| Formula | Symmetry | Functional | Remark | Result | observed |
|---|---|---|---|---|---|
| melt-quenched amorphous (HfO2)0.533(SrO)0.244(La2O3)0.111(BaO)0.111 | - | r2SCAN+rVV10 | a learned potential made the glass | volumetric mass density 7.09 g/cc | - |
| KLiTiF6 | P21/c | r2SCAN meta-GGA | - | crystal density 2.77 g/cc; energy relative to the most stable decomposition products 3 meV/atom; cohesive energy 4.89 eV atom⁻¹ | - |
| tetragonal Pd6Cu2Au | P4_2/mnm | r2SCAN meta-GGA | - | crystal density 12.23 g/cc; energy relative to the most stable decomposition products 12 meV/atom; cohesive energy 4.05 eV atom⁻¹; density of states at the Fermi energy 0.82 per eV per atom | - |
| LaZn2PN4 | I-42m | rev-vdW-DF2 | - | crystal density 6.18 g/cc; energy relative to the most stable decomposition products -62 meV/atom | - |
| triclinic La8PtTa6MoO32 | P1 | r2SCAN meta-GGA | - | crystal density 7.61 g/cc; energy relative to the most stable decomposition products 28 meV/atom; cohesive energy 7.03 eV atom⁻¹ | - |
| ullmannite-type IrSbSe | - | r2SCAN meta-GGA | - | crystal density 10.80 g/cc; energy relative to the most stable decomposition products -118 meV/atom; cohesive energy 4.60 eV atom⁻¹ | density 11.04 g/cm³ (pyrite type, 298 K, ordered, X-ray density) |
| orthorhombic InAlCl4 | Pnma | r2SCAN+rVV10 | - | crystal density 2.78 g/cc | - |
| monoclinic IrPtSnSiSb | P2_1 | r2SCAN+rVV10 | - | crystal density 11.24 g/cc; energy relative to the most stable decomposition products 112 meV/atom; cohesive energy 5.43 eV atom⁻¹; density of states at the Fermi energy 0.08 per eV per atom | - |
| amorphous Bi46Al40Te14 oxide | - | r2SCAN+rVV10 | a learned potential made the glass | volumetric mass density 6.43 g/cc | - |
| melt-quenched amorphous (Ta2O5)0.905(GeO2)0.095 | - | r2SCAN+rVV10 | a learned potential made the glass | volumetric mass density 7.18 g/cc | - |
| rhombohedral Li2Sn2Se3 | R-3m | r2SCAN+rVV10 | - | crystal density 4.95 g/cc; energy relative to the most stable decomposition products 65 meV/atom; cohesive energy 3.43 eV atom⁻¹ | - |
| trigonal TiNb | P-3c1 | r2SCAN meta-GGA | - | crystal density 6.58 g/cc; cohesive energy 5.43 eV atom⁻¹; density of states at the Fermi energy 1.465 per eV per atom | - |
| rhombohedral SrSnO3 | R-3c | HSE06 hybrid DFT | - | crystal density 6.371 g/cc; average nearest-neighbour interatomic distance 2.148 Å; unit-cell parameter a 5.746 Å; c-axis lattice parameter 13.91 Å; mean distance between the tin site and the 6 closest atoms 2.054 Å | SrSnO3 (perovskite, Pnma): density 6.434 g/cm³ (from unit-cell volume) |
| CuMnVO4 | Cmcm | r2SCAN+U | - | crystal density 4.76 g/cc; energy relative to the most stable decomposition products 9 meV/atom | - |
| trigonal Nb2MnC2 | P-3m1 | r2SCAN meta-GGA | - | crystal density 7.17 g/cc; energy relative to the most stable decomposition products 357 meV/atom; cohesive energy 6.44 eV atom⁻¹; density of states at the Fermi energy 0.49 per eV per atom | - |
| melt-quenched amorphous Hf0.73Lu0.16Al0.11O0.746N0.746 | - | r2SCAN+rVV10 | a learned potential made the glass | volumetric mass density 9.46 g/cc | - |